First-principles data

Within LAK, W₃CrO₁₂ (P4/mmm, No. 123) is found to have a unit cell volume (16 atoms) of 215.8 Å³. FeCo (Pnma) was studied in HSE06, where its unit-cell volume (Z = 4) equals 97.33 Å³. Mo₂S₃ (molybdenum sesquisulfide) (P2₁/m, No. 11) was studied in PET-OMATPES (a learned potential that was trained on r²SCAN), at its own relaxed structure and not DFT's, where its cell volume V (10 atoms) equals 166.6 Å³. Within r2SCAN, Heusler Co₂MnSi (Fm3̄m, No. 225) is found to have a unit-cell volume (Z = 4) of 174.1 Å³. Mg2Zn4Se5Te (P3) was studied in PBEsol, where its cell volume equals 294.2 Å³ and its number of atoms in the cell equals 12. Within SevenNet-0 (machine-learned potential), Na2Cu2ZrSe4 (C2/m) is found to have a unit cell volume (Z = 2) of 384.4 Å³. Within r²SCAN+rVV10, (C₄H₃O₂N₂F)(C₂H₃OF₃) (P2₁, No. 4) is found to have a cell volume V (Z = 2) of 402.8 Å³ and a volume per atom of 9.590 Å³. Cd₂HgSe₂Te (Cm, No. 8) was studied in PBEsol, where its volume of the conventional unit cell (24 atoms) equals 726.0 Å³.